Cs2KCuO2 [P42/mnm] was studied in r2SCAN meta-GGA, where its enthalpy of formation equals -1.1 eV/atom. Within GGA-PBEsol, La2CI [P63/mmc] is found to have an enthalpy of formation of -0.7 eV/atom. Within GGA-PBE, SmCoAl [Pnma] is found to have an enthalpy of formation of -0.4 eV/atom. Zr3Mn2 [I4/mmm] (spin-restricted) was studied in r2SCAN meta-GGA, where its enthalpy of formation equals 0.1 eV/atom. Within r2SCAN meta-GGA, LaAu [Cmcm] is found to have an enthalpy of formation of -0.9 eV/atom. ZnBeO2 [Pmc21] was studied in GGA-PBE, where its enthalpy of formation equals -2.0 eV/atom. Cs2CuAgH4 [C2] was studied in r2SCAN meta-GGA, where its enthalpy of formation equals -0.2 eV/atom. LaB2O4Cl [C2] was studied in r2SCAN meta-GGA, where its enthalpy of formation equals -3.0 eV/atom. Pt3TeBr4Cl2 [Pm] was studied in rev-vdW-DF2, where its enthalpy of formation equals -0.3 eV/atom. Within GGA-PBEsol, ordered NiGe0.5Si0.5 [Pmm2] is found to have an enthalpy of formation of -0.4 eV/atom. In experiments on Li2Si2O5 (Ccc2), the formation enthalpy is -602.5 kcal/mol (298 K, crystalline, from the elements). Li2Si2O5 [Ccc2] was studied in r2SCAN+rVV10, where its enthalpy of formation equals -2.9 eV/atom. Li2BeGe [R3m] was studied in GGA-PBEsol, where its enthalpy of formation equals -0.2 eV/atom.